Simulation summary

| crystal | symmetry | functional | result |
|---|---|---|---|
| In4LaPd2Sr | Amm2 | r²SCAN | E_above_hull 10 meV/atom; E_coh 3.67 eV/atom; DOS(EF) 0.50 per eV per atom; unrenormalised electronic heat capacity coefficient 9.52 mJ/(mol K²); volumetric mass density 7.71 g cm⁻³ |
| La8As3Te4Se | R-3m | r2SCAN+rVV10 | E_above_hull 0.0 meV/atom; E_coh 5.43 eV/atom; DOS(EF) 0.41 per eV per atom; unrenormalised electronic heat capacity coefficient 15.4 mJ/(mol K²); volumetric mass density 6.37 g cm⁻³; heat of formation with spin-orbit effects included -1.947 eV/atom |
| Au6SnZn8 | R-3 | r²SCAN | E_above_hull 28 meV/atom; E_coh 2.55 eV/atom; DOS(EF) 0.24 per eV per atom; unrenormalised electronic heat capacity coefficient 8.5 mJ/(mol K²); volumetric mass density 11.3 g cm⁻³; heat of formation with spin-orbit effects included -0.187 eV/atom |
| BiGa4 | Imma | r²SCAN | E_above_hull 162 meV/atom; E_coh 2.58 eV/atom; DOS(EF) 0.35 per eV per atom; unrenormalised electronic heat capacity coefficient 4.15 mJ/(mol K²); volumetric mass density 7.66 g cm⁻³; heat of formation with spin-orbit effects included 0.155 eV/atom |
| CaLa8Ru4 | C2/m | r²SCAN | E_above_hull 67 meV/atom; E_coh 4.74 eV/atom; DOS(EF) 0.74 per eV per atom; unrenormalised electronic heat capacity coefficient 22.6 mJ/(mol K²); volumetric mass density 6.14 g cm⁻³ |
| Ag4Pd3Sc2 | C2/m | r²SCAN | E_above_hull 59 meV/atom; E_coh 4.00 eV/atom; DOS(EF) 0.49 per eV per atom; unrenormalised electronic heat capacity coefficient 10.44 mJ/(mol K²); volumetric mass density 9.17 g cm⁻³ |
| Hf2IrNb | P4/mmm | r²SCAN | E_above_hull 97 meV/atom; E_coh 7.08 eV/atom; DOS(EF) 0.94 per eV per atom; unrenormalised electronic heat capacity coefficient 8.84 mJ/(mol K²); volumetric mass density 14.39 g cm⁻³; heat of formation with spin-orbit effects included -0.517 eV/atom |
| FeGe3Ti4 | I4/mcm | r²SCAN | E_above_hull 32 meV/atom; E_coh 5.01 eV/atom; DOS(EF) 0.59 per eV per atom; unrenormalised electronic heat capacity coefficient 11.20 mJ/(mol K²); volumetric mass density 6.37 g cm⁻³ |
| CsO6PtTe | P312 | r²SCAN | E_above_hull 49 meV/atom; E_coh 3.89 eV/atom; DOS(EF) 0.09 per eV per atom; unrenormalised electronic heat capacity coefficient 1.98 mJ/(mol K²); volumetric mass density 5.66 g cm⁻³; heat of formation with spin-orbit effects included -1.041 eV/atom |
| Sr3RuO6 | R-3 | r²SCAN | E_above_hull 49 meV/atom; E_coh 5.18 eV/atom; DOS(EF) 0.57 per eV per atom; unrenormalised electronic heat capacity coefficient 13.4 mJ/(mol K²); volumetric mass density 4.85 g cm⁻³ |
| V2Se | C2/m | r²SCAN | E_above_hull 115 meV/atom; E_coh 4.55 eV/atom; DOS(EF) 0.50 per eV per atom; unrenormalised electronic heat capacity coefficient 3.57 mJ/(mol K²); volumetric mass density 6.29 g cm⁻³ |
| TaNb12Au3 | Pmmm | r²SCAN | E_above_hull 0.0 meV/atom; E_coh 6.08 eV/atom; DOS(EF) 1.06 per eV per atom; unrenormalised electronic heat capacity coefficient 40.0 mJ/(mol K²); volumetric mass density 10.93 g cm⁻³; heat of formation with spin-orbit effects included -0.148 eV/atom |
| Au2CaSn | P63/mmc | r²SCAN | E_above_hull 20 meV/atom; E_coh 3.67 eV/atom; DOS(EF) 0.46 per eV per atom; unrenormalised electronic heat capacity coefficient 4.36 mJ/(mol K²); volumetric mass density 10.21 g cm⁻³; heat of formation with spin-orbit effects included -0.619 eV/atom |
| Mo3Ta4 | R-3m | r²SCAN | E_above_hull 0.0 meV/atom; E_coh 7.15 eV/atom; DOS(EF) 0.71 per eV per atom; unrenormalised electronic heat capacity coefficient 11.69 mJ/(mol K²); volumetric mass density 14.25 g cm⁻³; heat of formation with spin-orbit effects included -0.193 eV/atom |
| Ba8Ag2Ga | C2/m | r²SCAN | E_above_hull 44 meV/atom; E_coh 2.41 eV/atom; DOS(EF) 0.83 per eV per atom; unrenormalised electronic heat capacity coefficient 21.4 mJ/(mol K²); volumetric mass density 4.61 g cm⁻³ |
| Ba6InMg5 | Immm | r²SCAN | E_above_hull 40 meV/atom; E_coh 2.07 eV/atom; DOS(EF) 0.77 per eV per atom; unrenormalised electronic heat capacity coefficient 21.8 mJ/(mol K²); volumetric mass density 3.56 g cm⁻³ |